compound & method & Sommerfeld coefficient [mJ/(mol K²)] \\
\hline
La0.8Sr0.2CoO3 (perovskite, approximate value) & experiment & 45 \\
CeRu2Si2 (low temperature, heavy fermion paramagnet) & experiment & 350 \\
Hf (P63/mmc, hcp) & experiment & 2.4 \\
URhGa (P-62m, ZrNiAl type, low-temperature C/T, lowest T or extrapolated to 0 K) & experiment & 39.9 \\